crystal, space group, theory, remark, result
SrZn5Se6, C2/m, GGA-PBEsol, -, volume of the unit cell 495.3 Å³; number of atoms in the cell 24
Pt5Cd3, P4/mmm, r²SCAN, -, volume of the unit cell 264.3 Å³; number of formula units Z 2; volume per atom 16.52 Å³
Ta3ZrSi3GeTe4, "Cm, no. 8", rVV10, -, volume of the unit cell (24 atoms) 537.5 Å³
Na2SiP2, "Ibam, no. 72", r²SCAN+rVV10, -, volume of the unit cell (Z = 4) 428.8 Å³
SnCu2Pd, "P-6m2, no. 187", GGA-PBE, -, volume of the unit cell (Z = 1) 69.57 Å³
SnIn2ZnN4, "Pm, no. 6", HISS, -, volume of the unit cell 113.7 Å³; number of atoms in the cell 8
CuCs2Cl4, "Pnma, no. 62", r²SCAN, -, volume of the unit cell 924.6 Å³; number of formula units Z 4
BaSi2, "P4_332, no. 212", r²SCAN, -, volume of the unit cell 305.5 Å³; number of formula units Z 4
NbTaS4, "R3m, no. 160", optB86b-vdW, -, volume of the unit cell (hexagonal axes) 348.1 Å³; number of formula units Z 3
Ca2YZn4Ge4, Immm, r²SCAN, -, volume of the unit cell 438.0 Å³; number of atoms in the cell 22
ReCrB2, Amm2, PET-OMat-S (machine-learned potential), -, volume of the unit cell (8 atoms) 74.44 Å³
AlCd2CuSe4, "I-42m, no. 121", r²SCAN+rVV10, -, volume of the unit cell 394.7 Å³; number of formula units Z 2
InMgSbTe, "I2_12_12_1, no. 24", r²SCAN+rVV10, -, volume of the unit cell (16 atoms) 550.1 Å³; volume per atom 34.38 Å³
ScTi14Re5OsB18, Pm, r²SCAN, -, volume of the unit cell (Z = 1) 415.0 Å³
Ti5S6Te4, P3m1, r²SCAN+D3(BJ), -, volume of the unit cell (15 atoms) 335.6 Å³
CaZrV2O8, I-4m2, PBE0, -, volume of the unit cell (24 atoms) 300.2 Å³; volume per atom 12.51 Å³
SnPtPdSc, "F-43m, no. 216", r²SCAN, -, volume of the unit cell (16 atoms) 280.8 Å³
Fe3SrKO6, "C222_1, no. 20", r²SCAN, -, volume of the unit cell (Z = 4) 745.8 Å³
Sc2Ir5P2, P4/mmm, r²SCAN, -, volume of the unit cell (Z = 1) 135.3 Å³; volume per atom 15.03 Å³
ZnPd2V, "P4/mmm, no. 123", vdW-DF-C09, -, volume of the unit cell (Z = 1) 54.73 Å³
C15b AuBe5, -, BLYP, -, volume of the unit cell 226.4 Å³; number of formula units Z 4
Pt2K4Rb5C4I5, "C2/m, no. 12", rev-vdW-DF2, -, volume of the unit cell 1482 Å³; number of formula units Z 2; volume per atom 37.06 Å³
Sc3Sb2, Pnma, r²SCAN, -, volume of the unit cell 492.4 Å³; number of formula units Z 4; volume per atom 24.62 Å³
CdZnSSe, P3m1, RPBE, -, volume of the unit cell 102.7 Å³; number of atoms in the cell 4
Bi2PbSe4, "R-3m, no. 166", r²SCAN+rVV10, -, "volume of the unit cell (hexagonal axes, 21 atoms) 608.8 Å³; volume per atom 28.99 Å³"
Al2AsBi, "P3m1, no. 156", GGA-PBE, -, volume of the unit cell (4 atoms) 112.3 Å³; volume per atom 28.08 Å³
Sn4CuRh3La2, "P-4m2, no. 115", r²SCAN, -, volume of the unit cell (10 atoms) 219.0 Å³; volume per atom 21.90 Å³
rhombohedral WS2, -, GFN1-xTB (tight binding), doubtful: it relaxed to a cell whose proportions differ from the given one's by over 8%, volume of the unit cell (hexagonal axes) 152.5 Å³; number of formula units Z 3; volume per atom 16.95 Å³
Ag2PbSe2, "P-3m1, no. 164", LDA, -, volume of the unit cell 116.3 Å³; number of atoms in the cell 5
Hf2TaVS8, P3m1, vdW-DF2, -, volume of the unit cell (Z = 1) 271.2 Å³
Pb2La4C, "I4/mmm, no. 139", r²SCAN, -, volume of the unit cell 450.1 Å³; number of atoms in the cell 14
Ge3Sn3N8, P-6, PET-OMat-S (machine-learned potential), -, volume of the unit cell (14 atoms) 205.2 Å³